r²SCAN predicts that Au3InSn3 (R-3) has an electric field gradient (EFG) V_zz at indium nuclei of 3.45 ×10²¹ V/m², an asymmetry parameter η of the In EFG tensor of 0.00, a modulus of the indium nuclear quadrupole coupling e²Qq/h of 64.4 MHz, a frequency of the uppermost In NQR line of 10.7 MHz, an electric field gradient (EFG) V_zz at tin nuclei of 11.8 ×10²¹ V/m² and an asymmetry parameter η of the Sn EFG tensor of 0.55. r²SCAN predicts that MgCu4Au (F-43m) has an electric field gradient (EFG) V_zz at magnesium nuclei of 0.00 ×10²¹ V/m², an electric field gradient (EFG) V_zz at copper nuclei of -5.06 ×10²¹ V/m², an asymmetry parameter η of the Cu EFG tensor of 0.00, a modulus of the copper nuclear quadrupole coupling e²Qq/h of 26.9 MHz, a frequency of the uppermost Cu NQR line of 13.5 MHz and an electric field gradient (EFG) V_zz at gold nuclei of 0.00 ×10²¹ V/m².